With DFT-PBEsol, we obtain for orthorhombic Ca2C3 (space group Pnnm, no. 58) a unit-cell volume (Z = 2) of 166.2 Å³.
With SevenNet-0 (machine-learned potential), we obtain for orthorhombic SrCa3V2O8 (space group Amm2, no. 38) a unit-cell volume of 357.0 Å³ and a number of formula units Z of 2.